With r2SCAN, we obtain for tetragonal Sc-Mg-Rh-Cu compound Sc<sub>5</sub>Mg<sub>2</sub>Rh<sub>2</sub>Cu (P4/mbm, no. 127) a ⟨q<sub>Bader</sub>⟩(Sc) of 1.34 e, a ⟨q<sub>Bader</sub>⟩(Mg) of 0.61 e, a ⟨q<sub>Bader</sub>⟩(Rh) of -2.92 e and a ⟨q<sub>Bader</sub>⟩(Cu) of -2.06 e.